Calculated properties

ordered Ga0.2Al0.8N (space group R3m, #160) was studied in GAM, where its harmonic average of the effective mass of holes over crystal directions equals 0.728 m_e.
Within r2SCAN, Cu2ZrSe2Te (space group Imm2, #44) (remark: doubtful) is found to have a harmonic average of the effective mass of holes over crystal directions of 0.510 m_e.
InGaAl6As6BiSb (space group Cm, #8) was studied in r2SCAN (remark: doubtful: the gap is so narrow that the bands may be inverted), where its harmonic average of the effective mass of holes over crystal directions equals 0.196 m_e.
Within rSCAN, BaMg2P2O8 (space group P-3, #147) (remark: doubtful) is found to have a harmonic average of the effective mass of holes over crystal directions of 6.921 m_e.